First-principles data

Within r2SCAN meta-GGA, Nb4VN6 [P6322] is found to have a net moment per formula unit of 1.1 μB. Within DFT (PBEsol), La2FeTiO6 [P4/mmm] (remark: doubtful; another spin order may be lower) is found to have a net magnetic moment per formula unit of 1.62 μB. Within r2SCAN meta-GGA, K2Fe2PdO5 [R32] is found to have a magnetic moment of 0.00 μB per formula unit. Within r2SCAN+rVV10, Rb5SnO3 [C2/m] is found to have a net magnetic moment of 0.00 μB/formula unit. Within HSE06 hybrid DFT, VPtSe3Te [C2/m] (remark: another spin order may be lower) is found to have a total spin moment of 1.51 μB/formula unit. Fe3Pt2 [P-3m1] was studied in DFT-LDA (remark: another spin order may be lower), where its total spin moment per formula unit equals 9.75 μB. Within r2SCAN meta-GGA, La3Al2I4 [P-3m1] is found to have a magnetic moment of 0.60 μB per formula unit. Mg8Bi7 [P-3m1] was studied in r2SCAN+rVV10, where its net magnetic moment equals 0.00 μB per formula unit. Within r2SCAN meta-GGA, MgTaVRhIr2Sb3 [Cm] is found to have a magnetic moment per formula unit of 0.00 μB. Sc3Sb3N2 [P-3m1] was studied in r2SCAN meta-GGA, where its magnetic moment per formula unit equals 0.00 μB. La2MnZnAs2S2 [P-4m2] was studied in DFT-LDA, where its net moment equals 0.00 μB/formula unit. Within revPBE, Cs2MnS2 [Ibam] (remark: other calculations of this phase find no net moment) is found to have a net magnetic moment of 5.0 μB/formula unit.